First-principles data

## LaYV2O8 (space group I-4m2)
r2SCAN meta-GGA results
energy above hull: 18 meV/atom
cohesive energy: 6.62 eV/atom
density: 4.44 g/cm³

## MgVSbO6 (space group Cm)
HSE06 hybrid DFT results
calculated band gap: 3.5 eV

## C4H3NO3 (space group P2_1/c)
r2SCAN+rVV10 results
energy above hull: 186 meV/atom
cohesive energy: 5.22 eV/atom
density: 1.80 g/cm³

## NaPuO2 (space group C2/c)
r2SCAN meta-GGA results
energy above hull: 0.0 meV/atom
cohesive energy: 5.23 eV/atom
density: 8.32 g/cm³
formation energy with spin-orbit coupling: -2.715 eV/atom